Calculated properties

Within r2SCAN+rVV10, monoclinic Nb2Te2Se in C2/m is found to have a net moment of 0.00 μB/formula unit.
Within r2SCAN+rVV10, hexagonal Sc3Si4Bi3 in P-62m is found to have a net moment of 0.00 μB/formula unit.
Within r²SCAN, KNa5AlAs3 in P21/c is found to have a net moment of 0.00 μB/formula unit.
monoclinic MnGeI4 in C2/m was studied in r2SCAN+rVV10 (remark: other calculations of this phase find no net moment), where its net moment equals 5.00 μB/formula unit.